DFT results

crystal & symmetry & functional & result \\
\hline
tetragonal Ga$_{2}$Nb$_{3}$ & P4/mbm, tetragonal & r²SCAN & unit-cell volume (10 atoms) 167.5 Å³ \\
TaCu & P-6m2 & GGA-PBEsol & unit-cell volume (2 atoms) 30.10 Å³ \\
CrPt7 & Fm-3m & OFR2 & unit-cell volume 476.9 Å³; number of atoms in the cell 32 \\
Mo2BC & Cmcm & r2SCANh & unit-cell volume (16 atoms) 163.7 Å³; volume per atom 10.23 Å³ \\
orthorhombic Ag$_{3}$SeF$_{2}$ & Immm, orthorhombic & r²SCAN & unit-cell volume (12 atoms) 201.1 Å³ \\
SrCd2Sb2 & P-3m1 & PET-OMat-S (machine-learned potential) & unit-cell volume (Z = 1) 157.6 Å³ \\
La2MgB2O7 & P-421m & HSE & unit-cell volume (24 atoms) 283.9 Å³ \\
orthorhombic Cd$_{5}$Ir$_{2}$Ba & Immm, orthorhombic & GGA-PBEsol & unit-cell volume 357.5 Å³; number of atoms in the cell 16 \\